First-principles data

Co5Ni3 (space group Cmmm) was studied in r2SCAN meta-GGA, where its spin polarisation near the Fermi level equals -70.64 % and its largest spin moment on one atom equals 1.943 μB.
A neutral vanadium-on-Sc antisite defect in ScVF6 (space group Fm-3m) (32-atom host supercell) was studied in r2SCAN meta-GGA (remark: doubtful: the run may have ended in a false, metastable or unconverged electronic or spin state), where its spin polarisation near the Fermi level equals 100 %.